formula	symmetry	case	functional	remark	result
TlVAsI$_6$	P312	-	r2SCAN+U+rVV10	-	net magnetization 0.0 Bohr magnetons per atom
Ti$_2$Pd$_3$Au	P4mm	-	r²SCAN	-	volume 16 Å³ per atom
La$_3$Ag$_3$Ga$_2$	Cmcm	-	r²SCAN	-	nearest-neighbour bond length d(Ag–Ga) 2.66 angstrom; nearest-neighbour bond length d(La–Ag) 3.20 angstrom
Zr$_3$SnO$_8$	I-42m	-	r²SCAN	-	incompressibility K 189 GPa
Pd2CrO6	P-1	-	r2SCAN+rVV10	-	exfoliation energy 24.2 meV/Å^2; exfoliation energy 63 meV per atom; exfoliation energy relative to a lower-energy bulk stacking 24.5 meV/Å^2; ionization potential of the 2D sheet 7.81 eV
HfZrO$_4$ (HZO)	Pc	La$_{Hf}$–Mg$_{Hf}$ pair, long-range-ordered alloy	HSE06	-	binding energy E$_b$ for Fermi level in the middle of the gap (energy released on pairing) -0.16 eV; binding energy E$_b$ for Fermi level at the conduction band minimum (energy released on pairing) -0.16 eV
Tl2BiPuSe4	P2/m	-	r2SCAN+rVV10	-	electron mass 4° off the [101] direction 0.21 m₀; electron effective mass along [010] 0.26 m₀; electron mass 9° off the [10−1] direction 1.7 m₀
RbCuH$_2$	Fddd	-	r²SCAN	-	effective mass of holes in the a direction 0.56 m₀; hole effective mass along [001] 2.7 m₀; m$_h$* (∥ b) 10 m₀
TlCrWO$_6$	P312	-	r2SCAN+U	-	zz component of the Tl electric-field-gradient tensor in its principal axis system -1.81 ×10²¹ V/m²; EFG asymmetry parameter η at the Tl site 0.00; zz component of the Cr electric-field-gradient tensor in its principal axis system -0.187 ×10²¹ V/m²; EFG asymmetry parameter η at the Cr site 0.00; Cr quadrupolar coupling constant C$_Q$ (absolute value) 0.679 MHz; highest pure quadrupole resonance frequency of chromium 0.340 MHz
AlGa$_3$P$_2$Sb$_2$	C2	-	GGA-PBEsol	-	direction-averaged hole mass m$_h$ (harmonic mean) 0.167 m₀; polycrystalline shear modulus in the Voigt-Reuss-Hill approximation 39.46 GPa; Hill Young's modulus E$_H$ 98.88 GPa; maximum zone-centre vibrational frequency of the computational cell 419.8 cm⁻¹; mixing energy relative to Al$_2$PSb and Ga$_2$PSb in the I-42d structure 2.695 meV per atom; Voigt-Reuss-Hill Poisson ratio ν$_{VRH}$ 0.253
AgGeSbO$_5$	C2/c	W$_{Sb}$	HSE06	-	(+/0) defect level above the top of the valence band 2.06 eV; (+/0) defect level below the bottom of the conduction band 0.04 eV
YbNiSi$_2$	Cmcm	-	r²SCAN	-	imaginary part of the dielectric constant due to interband transitions at 3 eV 11; imaginary part of the dielectric constant due to interband transitions at 5 eV 8.7
Cs$_2$IrTe$_3$O$_{12}$	C2/m	evaluated at temperature T = 600 K	r²SCAN	-	median MFP of heat-carrying phonons 14 nm; v$_{median}$ of heat-carrying phonons 2.8 km s⁻¹; κ-weighted median phonon relaxation time 5.9 ps
Sc$_4$FeSb	C2/c	-	r²SCAN	-	bulk modulus K 64 GPa
Cd4MgSeTe4	R3m	-	GGA-PBEsol	-	Debye characteristic temperature from elastic data 166.4 K
IrF$_3$(0001)/Si(111)	-	-	r2SCAN+rVV10	-	shortest distance across the interface 1.66 angstrom
InAsTe$_3$	R3m	-	r²SCAN	-	calculated VBM–CBM gap 0.8 eV
Ba3MnSb2O9	C2/c	(110) surface, ending in half a plane of Ba2Mn2 over O, from the bulk band edges	r2SCAN+U	-	surface IP 3.3 eV
K$_2$VCl$_4$F	P4/mmm	-	r2SCAN+U+rVV10	-	energy above the hull (EAH) 0.0 meV per atom; crystallographic density D$_x$ 2.41 g/cm^3
Y$_3$PtIn$_3$Ge$_2$	P-62m	-	r²SCAN	-	number of 5p electrons per indium atom in filled states 2.1; occupied In 5p band center relative to the Fermi level -3.85 eV; number of 4s electrons per germanium atom in filled states 1.3; occupied Ge 4s band center relative to the Fermi level -9.16 eV; number of 4p electrons per germanium atom in filled states 3.0; occupied Ge 4p band center relative to the Fermi level -3.17 eV
ZrPdIn	P-62m	-	r²SCAN	-	small-sphere absorption in water over the 400–700 nm range 13 μm²/μm³; small-sphere absorption in water over the 700–1350 nm range 3.5 μm²/μm³
L12 Ni$_3$Pd(110)	Pm-3m	outermost layer NiPd, subsurface 2 Ni and, on the other side, outermost layer 2 Ni, subsurface NiPd	r²SCAN	-	average surface energy 2.14 J m⁻²; mean tensile surface stress averaged over in-plane directions 1.5 N/m
Na$_2$Mo$_2$O$_7$ (sodium dimolybdate)	C2/m	-	an optimally tuned hybrid (PBE-based)	-	tuned fraction of short-range exact exchange 23.4 %; spread of the Wannier function used for tuning 1.02 Å²
CdZn$_3$Sb$_8$O$_{16}$	C2	-	r2SCAN+rVV10	-	crystallographic density D$_x$ 5.82 g/cm^3; energy above the lowest-energy combination of other phases 44 meV per atom; crystal binding energy relative to isolated atoms 4.11 eV per atom
Ti$_6$IrAu	Pm-3	-	r²SCAN	-	formation energy -0.5 eV per atom
Mn$_2$NbSe$_6$	C2/m	-	r2SCAN+rVV10	-	C$_{11}$ 43.2 GPa; C$_{12}$ 13.2 GPa; C$_{13}$ 29.8 GPa; C$_{22}$ 103 GPa; C$_{23}$ 23.0 GPa; C$_{33}$ 74.4 GPa
AgAuAl2O4	P-6m2	-	r²SCAN	-	effective mass of electrons 0.56 m₀
CsYMo$_2$O$_8$	P2/c	-	HSE06	-	electronic contribution to the dielectric constant 3.31; index of refraction 1.82; refractive index anisotropy (Δn) 0.052; below-gap reflectance 0.084; electronic polarisability 20.2 Å³ per formula unit
ZrRu3Ga2	P-3m1	-	r²SCAN	-	G-modulus 94.0 GPa; modulus of elasticity 246 GPa; Poisson ratio (ν) 0.31; crystallographic density D$_x$ 10 g/cm^3; incompressibility K 213 GPa; A^U 0.10
BaEu$_4$Cd	P4/mmm	-	GGA-PBEsol	-	formation energy -0.1 eV per atom
Hf$_2$TiSe$_6$	R-3	+1.5% (0001) biaxial strain	rVV10	-	wavenumber of the lowest-lying optical phonon at the Brillouin zone centre (negative if imaginary) 44.32 cm⁻¹
amorphous Ti-N (31 at.% N, balance Ti)	-	-	r²SCAN	a learned potential made the glass	dens. 4.752 g/cm^3; average coordination number 10.686; average nearest-neighbor bond length 2.641 angstrom; formation energy E$_f$ -1.044 eV per atom